Simulation summary

crystal & symmetry & method & result \\
\hline
HfMn4Zn & F-43m & r²SCAN & magnitude of the Mn spin magnetic moment with spin-orbit coupling 2.97 μB \\
orthorhombic Pu2CuCsS4 & Cmcm & r²SCAN & magnitude of the Pu spin magnetic moment with spin-orbit coupling 4.53 μB; net spin moment with SOC 9.68 μB per formula unit \\
tetragonal ZnIrFeTi & I-4m2 & r²SCAN & magnitude of the Fe spin magnetic moment with spin-orbit coupling 2.74 μB \\
trigonal NpCm2O6 & P-3m1 & r²SCAN & magnitude of the Np spin magnetic moment with spin-orbit coupling 0.87 μB; abs(m_s) on Cm (SOC) 6.13 μB \\
cubic IrMnCrTi & F-43m & r²SCAN & magnitude of the Ti spin magnetic moment with spin-orbit coupling 0.45 μB; magnitude of the Cr spin magnetic moment with spin-orbit coupling 2.64 μB; magnitude of the Mn spin magnetic moment with spin-orbit coupling 3.83 μB; magnitude of the Ir spin magnetic moment with spin-orbit coupling 0.27 μB; net spin moment with SOC 1.98 μB per formula unit \\
K3NpSn2Se6 & C2/m & r2SCAN+rVV10 & magnitude of the Np spin magnetic moment with spin-orbit coupling 2.90 μB \\
monoclinic VMnKTe3 & P21/m & r2SCAN+rVV10 & magnitude of the Mn spin magnetic moment with spin-orbit coupling 4.11 μB; magnitude of the V spin magnetic moment with spin-orbit coupling 2.07 μB \\
MnRhPt2 & Cmmm & r²SCAN & magnitude of the Mn spin magnetic moment with spin-orbit coupling 4.03 μB; magnitude of the Rh spin magnetic moment with spin-orbit coupling 0.16 μB \\
CdPu2O8 & C2/m & r²SCAN & magnitude of the Pu spin magnetic moment with spin-orbit coupling 0.88 μB \\
rhombohedral YbNbB2O6 & R-3 & r²SCAN & magnitude of the Yb spin magnetic moment with spin-orbit coupling 0.33 μB; magnitude of the Nb spin magnetic moment with spin-orbit coupling 0.74 μB; net spin moment with SOC 1.11 μB per formula unit \\
tetragonal Al3Pt12Cr & P4/mmm & r²SCAN & magnitude of the Cr spin magnetic moment with spin-orbit coupling 3.11 μB \\
tetragonal IrNi3La2P4 & P-4m2 & r²SCAN & magnitude of the Ir spin magnetic moment with spin-orbit coupling 0.34 μB; net spin moment with SOC 1.14 μB per formula unit \\
cubic Pu3BaK4O12 & Im-3m & r²SCAN & magnitude of the Pu spin magnetic moment with spin-orbit coupling 1.75 μB; net spin moment with SOC 5.64 μB per formula unit \\
RbAgNpBr6 & P-31c & r2SCAN+U & magnitude of the Np spin magnetic moment with spin-orbit coupling 2.85 μB; net spin moment with SOC 2.88 μB per formula unit \\
orthorhombic ZnGdTlS3 & Cmcm & r2SCAN+rVV10 & magnitude of the Gd spin magnetic moment with spin-orbit coupling 6.93 μB \\
monoclinic PaMgLi2Te4 & P2/m & r2SCAN+rVV10 & magnitude of the Pa spin magnetic moment with spin-orbit coupling 0.80 μB \\
rhombohedral UThO4 & R-3m & r2SCAN+U & magnitude of the U spin magnetic moment with spin-orbit coupling 1.62 μB; net spin moment with SOC 1.89 μB per formula unit \\
RbCoCrTe3 & P21/m & r2SCAN+rVV10 & magnitude of the Co spin magnetic moment with spin-orbit coupling 2.14 μB; magnitude of the Cr spin magnetic moment with spin-orbit coupling 3.10 μB; magnitude of the Te spin magnetic moment with spin-orbit coupling 0.12 μB; net spin moment with SOC 0.48 μB per formula unit \\
triclinic UNa3Cl7 & P1 & r2SCAN+U & magnitude of the U spin magnetic moment with spin-orbit coupling 1.77 μB; net spin moment with SOC 1.90 μB per formula unit \\
tetragonal Ga4Pt3MnLa2 & P-4m2 & r²SCAN & magnitude of the Mn spin magnetic moment with spin-orbit coupling 3.87 μB \\
tetragonal SnTiMn2 & P4/mmm & r²SCAN & magnitude of the Mn spin magnetic moment with spin-orbit coupling 3.49 μB; magnitude of the Ti spin magnetic moment with spin-orbit coupling 1.41 μB; net spin moment with SOC 5.06 μB per formula unit \\
VW2MnB4 & Pmm2 & r²SCAN & magnitude of the Mn spin magnetic moment with spin-orbit coupling 2.56 μB; net spin moment with SOC 2.67 μB per formula unit \\
triclinic Cu2NaTeCl8 & P-1 & r2SCAN+rVV10 & magnitude of the Cu spin magnetic moment with spin-orbit coupling 0.35 μB; net spin moment with SOC 0.99 μB per formula unit \\
triclinic Pt4RhFe & P-1 & r²SCAN & magnitude of the Fe spin magnetic moment with spin-orbit coupling 3.49 μB; magnitude of the Rh spin magnetic moment with spin-orbit coupling 0.97 μB; magnitude of the Pt spin magnetic moment with spin-orbit coupling 0.41 μB; net spin moment with SOC 5.91 μB per formula unit \\